{"formula": "BaBr3Cs", "sg": "Pnma", "xc": "HISS", "unit cell volume [Å³]": 836.9, "number of formula units Z": 4, "volume per atom [Å³]": 41.84}
{"formula": "CaMg3", "sg": "Fm-3m", "xc": "r2SCAN", "unit cell volume (16 atoms) [Å³]": 414.1}
{"formula": "BaGaMnPd", "sg": "Cm", "xc": "SevenNet-l3i5 (machine-learned potential)", "unit cell volume [Å³]": 200.2, "number of formula units Z": 2}
{"formula": "Ag2Ir4Ni", "sg": "Cm", "xc": "MACE-MPA-0 (machine-learned potential)", "unit cell volume (14 atoms) [Å³]": 204.6, "volume per atom [Å³]": 14.61}
{"formula": "Au2NiSn", "sg": "Fm-3m", "xc": "LDA", "unit cell volume (Z = 4) [Å³]": 256.1}
{"formula": "CCe2ClN3", "sg": "Cmmm", "xc": "r2SCAN", "unit cell volume [Å³]": 490.3, "number of formula units Z": 4}
{"formula": "SmAu4Hg2", "sg": "I4/mmm", "xc": "r2SCAN", "unit cell volume [Å³]": 289.4, "number of atoms in the cell": 14}
{"formula": "Se", "sg": "R-3", "xc": "r2SCAN+rVV10", "unit cell volume (hexagonal axes) [Å³]": 489.2, "number of atoms in the cell": 18, "volume per atom [Å³]": 27.18}
{"formula": "SrIrF6", "sg": "C2/m", "xc": "r2SCAN", "unit cell volume [Å³]": 213.1, "number of formula units Z": 2}
{"formula": "Cr7Cs24O28S", "sg": "P1", "xc": "HSE06", "unit cell volume (Z = 1) [Å³]": 1453}
{"formula": "KO2Y", "sg": "R-3m", "xc": "PET-OMat-S (machine-learned potential)", "unit cell volume (hexagonal axes, Z = 3) [Å³]": 196.7}
{"formula": "rhombohedral NaNbO3", "sg": "R3c", "xc": "LDA", "unit cell volume (hexagonal axes, Z = 6) [Å³]": 345.1}
{"formula": "B2 ZrCo", "sg": "Pm-3m", "xc": "PBEsol", "remark": "not the ground state", "unit cell volume (2 atoms) [Å³]": 30.93}
{"formula": "CaIrSi2P", "sg": "I4mm", "xc": "PBEsol", "unit cell volume [Å³]": 167.5, "number of formula units Z": 2}
{"formula": "Ni2GeSi", "sg": "P21/m", "xc": "PET-OMat-S (machine-learned potential)", "unit cell volume [Å³]": 103.1, "number of atoms in the cell": 8}
{"formula": "Al2CaHfO6", "sg": "P4/mmm", "xc": "PBE", "unit cell volume (Z = 1) [Å³]": 99.65}